crystal; symmetry; method; formation energy from the elements [eV/atom]
SrAu5Al2As; Pmmn, no. 59; r2SCAN; -0.5